DFT results

Task: estimate the GGA-PBE result for ordered Mg₀.₅Zn₀.₅Se (#156).
Answer: cell volume V (4 atoms) 101.1 Å³